Computed values

## Zn2GaPN4 (#82), Mn at the Zn position (Mn_{Zn}), 2a (0, 0, 0)
r²SCAN with HSE06 band edges results
E_ZPL (electron capture, initial charge +1): 2.89 eV
relaxation energy for electron capture in charge state +1: 0.55 eV
average phonon energy for electron capture in charge state +1: 82 meV
HR factor S, lower limit (e⁻ capture, charge state +1): 6.8
classical energy barrier to non-radiative electron capture by the defect in charge state +1: 2.47 eV
luminescence peak if a centre of charge +1 captures an electron radiatively: 2.34 eV